First-principles data

Calculations on Sc2HfCu2 (P-3m1) with PET-MAD-S 1.6 (machine-learned potential) yield a lowest Γ-point phonon frequency excluding acoustic modes (imaginary reported as negative) of 109.0 cm^-1.
Calculations on Co2Ni2Cu3 (Imm2) (at 4 gigapascals) with DFT-PBEsol yield a lattice parameter along the a axis of 2.442 Å, a b-axis lattice constant of 3.535 Å, a unit cell dimension c of 17.15 Å, a calculated density of 9.553 g/cm^3, a mean nearest-neighbour distance of 2.435 Å and a shortest Ni–neighbor distance in the first coordination shell of 2.426 Å.
With DFT-r2SCAN, we obtain for AgBi2PtO6 (R3) a DOS at the Fermi level of 0.44 per eV per atom.
Calculations on Ga2SnTe (I-42d) with r2SCAN+rVV10 yield a vibrational free energy at 50 K of 24 meV per atom, a vibrational free energy at 100 K of 17 meV per atom, a vibrational free energy at 200 K of -8 meV per atom, a vibrational free energy at 298 K of -45 meV per atom, a vibrational free energy at 600 K of -201 meV per atom and a vibrational free energy at 1000 K of -467 meV per atom.
Calculations on AlAs0.5P0.5/In0.125Al0.875As0.125P0.875 on GaP(001) with HSE06 + spin-orbit coupling yield a conduction-band offset (In0.125Al0.875As0.125P0.875 minus AlAs0.5P0.5) of -0.00577 eV, a valence-band offset (AlAs0.5P0.5 minus In0.125Al0.875As0.125P0.875) of 0.130 eV, a calculated energy gap of AlAs0.5P0.5 of 1.85 eV and a calculated energy gap of In0.125Al0.875As0.125P0.875 of 1.98 eV.
With DFT-r2SCAN, we obtain for MgWFe4 (F-43m) a W 5d contribution to N(EF) in states per eV per W atom of 0.68 and a Fe 3d contribution to N(EF) in states per eV per Fe atom of 0.45.
With DFT-r2SCAN, we obtain for FeNi2 (Immm) a bulk modulus of 203 GPa.
With DFT-r2SCAN, we obtain for InHf4N3 (P63/mmc) an elastic shear modulus of 122 GPa, an E-modulus of 304 GPa, a Poisson's coefficient ν of 0.24, a calculated density of 12.8 g/cm^3, a B of 197 GPa and an elastic anisotropy index Aᵁ of 0.08.
With r2SCAN+rVV10, we obtain for Ag2CdGeTe3Se (Cm) an E_above_hull of 27 meV per atom, a cohesion energy of 2.95 eV/atom, a calculated density of 5.95 g/cm^3 and a SOC-corrected formation energy of -0.198 eV/atom.
Calculations on Ba2RuRhSn2 (P-4m2) with PET-MAD-S 1.6 (machine-learned potential) yield a bulk modulus of 38 GPa.
Calculations on SmGdV2O8 (I-4m2) with DFT-r2SCAN (remark: 4f levels left out) yield an E_above_hull of 0.0 meV per atom, a calculated density of 5.36 g/cm^3 and a net magnetisation (Sm-4f moments not included) of 7 μB per formula unit.
With DD-RSH-CAM, we obtain for a Sn substitutional on In in luzonite-type In3GaAs4 (P-43m) an E(0/+1) - E_VBM of 0.66 eV and a donor ionization energy (0/+1) of 0.00 eV.
With DFT-r2SCAN, we obtain for Y2NiIn2Sn4 (Cmmm) a formation enthalpy of -0.48 eV/atom.
Calculations on Mn2Rh2O7 (Fd-3m) with r2SCAN+U yield an average net Bader charge per Mn atom of 1.74 e, an average net Bader charge per Rh atom of 1.74 e and an average net Bader charge per O atom of -0.99 e.
Calculations on Ca2ZnSi2O7 (P-421m) with DFT-r2SCAN yield an elastic shear modulus of 39.7 GPa, an E-modulus of 105 GPa, a Poisson's coefficient ν of 0.32, a calculated density of 3.42 g/cm^3, a B of 99.8 GPa and an elastic anisotropy index Aᵁ of 0.67. Experimentally, it has a density of 3.42 g/cm³ (hardystonite, calculated from X-ray cell).
With r2SCAN+U, we obtain for α-manganese tetrafluoride a Mn phonon band center of 367 cm^-1 and a F phonon band center of 342 cm^-1.
With DFT-r2SCAN, we obtain for SrMgAu10 (Pmmm) a volume-normalized absorption cross section of a small nanosphere in water (400–700 nm) of 28 μm²/μm³ and a volume-normalized absorption cross section of a small nanosphere in water (700–1350 nm) of 5.4 μm²/μm³.
Calculations on a (10-10) slab of TiRe5O18 (P-3m1) with DFT-r2SCAN yield a WF of 6.16 eV.
Calculations on Tm4(Te4O10)(SO4)4 (P-1) with DFT-HSE06 (remark: 4f levels left out) yield a calculated smallest valence-to-conduction band separation at the same k-point of 5.19 eV, a calculated E_gap with SO coupling of 5.16 eV and a calculated minimum direct band gap with spin-orbit coupling of 5.16 eV.
Calculations on WRh2Cu (Pmmm) with DFT-r2SCAN yield a ρ(300 K) of 11.9 μΩ cm.
Calculations on AgIn2SbTe2 (I-4m2) with DFT-r2SCAN yield a calculated EP at the smallest direct gap of 4.90 eV.
With DFT-r2SCAN, we obtain for YPd2Pt (P4/mmm) a nearest-neighbour bond length d(Pd–Pt) of 2.89 Å and a nearest-neighbour bond length d(Y–Pd) of 2.89 Å.
With r2SCAN-L, we obtain for ZrSn2O6 (P-31m) (remark: doubtful) a hole eff. mass (directional harmonic avg.) of 1.377 m0.
Calculations on Hf4GeSi (P4/mcc) with DFT-r2SCAN yield a formation enthalpy of -0.76 eV/atom.
With DFT-r2SCAN, we obtain for CaLaIrGe2 (C2/m) an optical reflectivity R at 450 nm of 44 %, an optical reflectivity R at 550 nm of 41 %, an optical reflectivity R at 633 nm of 44 % and an optical reflectivity R at 650 nm of 45 %.
With DFT-PBEsol, we obtain for SrLa2SnO6 (R3) (remark: doubtful) a hole eff. mass (directional harmonic avg.) of 2.481 m0.
With HSEsol, we obtain for Mg2HgZnSe3S (Cm) a volume of 24.6 Å³ per atom.
Calculations on a (110) slab of Tl2Sn2S3 (C2/c) (top layer Tl, then S, from the bulk band edges) with DFT-HSE06 yield a surface EA of 3.49 eV.
With r2SCAN+rVV10, we obtain for La8CN3 (C2/m) a volume of 26.3 Å³ per atom.
Calculations on a (001) slab of BaCr(PO4)2 (C2/m) (top layer a half-occupied layer of Ba, then O, from the bulk band edges) with DFT-r2SCAN yield a surface ionization potential of 3.72 eV.
Calculations on tavorite-type lithium nickel fluorosulfate with r2SCAN+U yield a second-order elastic constant C11 of 151 GPa, a second-order elastic constant C12 of 54.0 GPa, a second-order elastic constant C13 of 41.7 GPa, a second-order elastic constant C22 of 136 GPa, a second-order elastic constant C23 of 50.3 GPa and a second-order elastic constant C33 of 105 GPa.
Calculations on GaGeTe (gallium germanium telluride) (R-3m) with DFT-HSE06 yield a calculated smallest valence-to-conduction band separation at the same k-point of 0.90 eV, a calculated E_gap with SO coupling of 0.81 eV and a calculated minimum direct band gap with spin-orbit coupling of 0.81 eV.